DFT results

Formula & Space group & Functional & m$_{e}$* [m0] \\
\hline
RbTaCl6 & R-3m & r2SCAN+rVV10 & 2.20 \\
α-potassium carbonate & - & r²SCAN & 0.61 \\